With r²SCAN + SOC, we obtain for CrNi12Ga3 (P4/mmm, No. 123) an anisotropy constant K of -0.13 MJ/m³, a magnetic anisotropy ΔE of -0.14 meV per magnetic atom and a spin-only magnetisation of 0.05 T.
Calculations on an orthorhombic PdSi(011)/monoclinic SrNb2O6(101) junction with r²SCAN+rVV10 (remark: this method failed a lab check: work of separation) yield a work of separation of 1.47 J m⁻².